Computed values

cubic Ga4Sb3As in P-43m, iron interstitial defect (Fe_i) by the study of a defect (r2SCAN+rVV10, against HSE06's band edges) -> ΔHf of the defect at EF = E_VBM + Eg/2 in its most favorable growth limit 2.04 eV, interstitial formation energy at mid-gap (elemental reference) 1.99 eV
(103) tetragonal CaPtCuSi2 surface in I-4m2, outermost layer Pt, subsurface Si and, on the other side, outermost layer Cu, subsurface Si by DFT (r2SCAN) -> average surface energy 1.12 J/m^2, azimuthally averaged mean surface stress (tensile > 0) -0.4 N/m
hexagonal Al5C3N(0001)/monoclinic ScAl3N4(010) [wurtzite (11-20)] interface by r2SCAN+rVV10 -> ideal work of separation 1.51 J/m^2, shortest nearest-neighbour distance across the interface 1.90 angstrom, interfacial dipole -0.12 eV
Ag2CuSiSe4 in I-4 by DFT (r2SCAN) -> incompressibility 61 GPa
trigonal CsCu3S2 in P-3m1 by r2SCAN+rVV10 shifted to the HSE06 gap -> direct absorption edge (α = 1 μm⁻¹) 2.86 eV, computed onset–gap separation (E_onset − E_gap) 0.27 eV, direct absorption edge (α = 10 μm⁻¹) 2.95 eV, absorption coefficient at 589 nm from direct transitions 0.00 per μm, ideal solar cell efficiency for a 0.5 μm thick absorber with direct absorption only 5.5 %
monoclinic TeSe3O9 in Cc by DFT (r2SCAN) -> Pugh's ratio B/G 1.13, longitudinal speed of sound 3.30 km s⁻¹, vt 2.10 km s⁻¹, mean sound speed 2.31 km s⁻¹, Debye characteristic temperature 279 K, minimum lattice thermal conductivity 0.69 W/(m K)
HfSeI2 in R3m by GLLB-SC -> computed lowest direct band-gap energy E_dir 2.713 eV
orthorhombic Y7C2Sb3 in Cmmm by DFT (r2SCAN) -> density of states at the Fermi level 0.53 per eV per atom
Cu2ZnSnS4 in I-4, Al on Zn's site, in the growth that favours it most by r2SCAN with HSE06 band edges (remark: further charges may be stable) -> ΔHf (EF = E_VBM + Eg/2) 0.41 eV
(1110) tetragonal MgHg2Cd2Se5 surface in I-4m2, outermost layer MgHg2Cd2Se5, subsurface MgHg2Cd2Se5 by r2SCAN+rVV10 -> computed surface band gap 0.50 eV
triclinic Ca3Cr3(PO4)4 in P-1 by r2SCAN+U -> shear modulus 40.4 GPa, E 103 GPa, Poisson ratio (ν) 0.28, mass per unit volume 3.28 g/cm^3, hydrostatic bulk modulus 75.7 GPa, Ranganathan–Ostoja-Starzewski anisotropy index 0.65
amorphous (La0.6Ga0.4)2O3 by r2SCAN+rVV10 (remark: a learned potential made the glass) -> harmonic lattice specific heat CV at 500 K 0.424 J/g·K, harmonic lattice specific heat CV at 600 K 0.434 J/g·K
orthorhombic BaAg3Al5 in Cmcm by DFT (r2SCAN) -> number of electrons in occupied 5p states per Ba atom 6.0, DOS-weighted average of E − EF over occupied Ba 5p states -13.72 eV, number of electrons in occupied 4d states per Ag atom 9.7, DOS-weighted average of E − EF over occupied Ag 4d states -5.92 eV, number of electrons in occupied 3p states per Al atom 2.4, DOS-weighted average of E − EF over occupied Al 3p states -3.31 eV
monoclinic AgZn3Al in Cm by DFT (r2SCAN) -> first-neighbor distance r(Zn–Al) 2.63 angstrom, nearest-neighbour Zn–Zn distance 2.64 angstrom, first-neighbor distance r(Ag–Zn) 2.71 angstrom
tetragonal Cs2MnCl4 in I4/mmm by LMBJ (remark: not the ground state) -> total magnetic moment per atom 0.71 μ_B/atom
orthorhombic GeS in Pnma by hybrid DFT (HSE06) -> computed energy gap 1.69 eV; vs experiment: band gap 1.65 eV (orthorhombic, direct)
Pd6Sn2P in P-62m by DFT (r2SCAN) -> DOS at EF with SOC 0.18 per eV per atom
(121) gamma-Ca2SiO4 surface in Pnma by DFT (r2SCAN) -> E_surf 1.19 J/m^2
tetragonal Y5PtS4 in I4/mmm by DFT (r2SCAN) (remark: metallic, and in good metals electrons carry most of the heat) -> Pugh's ratio B/G 1.93, longitudinal speed of sound 5.09 km s⁻¹, vt 2.82 km s⁻¹, mean sound speed 3.14 km s⁻¹, Debye characteristic temperature 334 K, minimum lattice thermal conductivity 0.76 W/(m K)
hexagonal MgIrAs in P-62m by DFT (r2SCAN) -> average partial charge on magnesium by Bader partitioning 1.68 e, average partial charge on iridium by Bader partitioning -0.89 e, average partial charge on arsenic by Bader partitioning -0.79 e
FePtNi, (100) slab, about 8 Å thick, orientation given in the ordered crystal's axes, with palladium in place of the outermost iron by DFT (r2SCAN) -> total magnetic moment per atom 0.97 μ_B/atom
RbKRuO4 in P21/m by DFT (r2SCAN) -> electron effective mass mn* (density of states) 11 mₑ, effective conduction band density of states (300 K) 9e+20 per cm³, spacing of the two lowest conduction bands in the spin channel of the CBM 0.00 eV, hole DOS effective mass 22 mₑ, VB effective density of states at 300 K 2.7e+21 per cm³, E(VB) − E(VB−1) in the spin channel of the valence-band maximum 0.01 eV
monoclinic Ba3Pt2Sn4 in C2/m by DFT (r2SCAN) -> real permittivity ε′ at 633 nm 1.9, optical dielectric constant (imaginary part, 633 nm) 13
orthorhombic V6CrNi in Cmmm by DFT (r2SCAN) -> chromium electric field gradient (Vzz) 4.99 ×10²¹ V/m², asymmetry parameter of the electric field gradient at Cr 0.09, Cr quadrupolar coupling magnitude 18.1 MHz, highest Cr NQR frequency 9.07 MHz, nickel electric field gradient (Vzz) -2.03 ×10²¹ V/m², asymmetry parameter of the electric field gradient at Ni 0.55
B20 PtAl in P213 by DFT (r2SCAN) -> real permittivity ε′ at 633 nm 2.5, optical dielectric constant (imaginary part, 633 nm) 18
hexagonal CeIr3Si2 in P6/mmm by DFT (r2SCAN) -> magnitude of the spin contribution to the cerium magnetic moment in the presence of SOC 0.83 μ_B
ZnPt3O6 in Cmmm by DFT (r2SCAN) -> elastic constant C11 360 GPa, elastic constant C12 162 GPa, elastic constant C13 136 GPa, elastic constant C22 367 GPa, elastic constant C23 154 GPa, elastic constant C33 359 GPa
cubic Lu6Al2C in Fm-3m by r2SCAN+rVV10 -> shear modulus 55 GPa, E 131 GPa
tetragonal BaMg6Ga2 in P4/mmm by DFT (r2SCAN) -> R(450 nm) 69 %, R(550 nm) 70 %, R(633 nm) 68 %, R(650 nm) 68 %
Zn2InAl2 in I4/mmm by DFT (LDA) -> mean atomic volume 17.5 Å3/atom
cubic ZrIr in Pm-3m by r2SCAN0 -> total magnetic moment per atom 0.41 μ_B/atom
(0001) rhombohedral CaTi4(PO4)6 surface in R-3, outermost layer Ti, subsurface 3 O, from the bulk band edges by DFT (r2SCAN) -> E_vac − E_CBM 4.89 eV